Formula	Space group	Case	Functional	Result
H-LaBO3	P21/m, no. 11	silicon replacing boron	r2SCAN with HSE06 band edges	ZPL (h⁺ capture at q = -1) 3.63 eV; lattice relaxation energy for hole capture by the -1 charge state 1.40 eV; mean phonon energy ħω for hole capture at q = -1 67 meV; lower-bound Huang-Rhys factor for capture of a hole by the defect with charge -1 20.8; ΔE_b (classical, nonradiative hole capture, q = -1) 0.89 eV; free-to-bound emission peak (radiative hole capture, initial q = -1) 2.23 eV
CdZn3Se4	P-43m	Cr on Zn's site	r2SCAN with HSE06 band edges	E_ZPL (electron capture, initial charge +1) 1.37 eV; relaxation energy for electron capture in charge state +1 0.33 eV; average phonon energy for electron capture in charge state +1 22 meV; lower limit on the Huang–Rhys factor for electron capture by a center of charge +1 14.6; classical electron capture barrier for charge state +1 0.84 eV; vertical emission energy for radiative electron capture by the +1 state 1.05 eV